When Pt10Zn7Ga3 (Pmm2) is calculated with r2SCAN meta-GGA, the magnetic moment is 0.00 μB per formula unit.

When LaIr2Zn2 (P4/mmm) is calculated with r2SCAN meta-GGA, the magnetic moment is 0.00 μB per formula unit.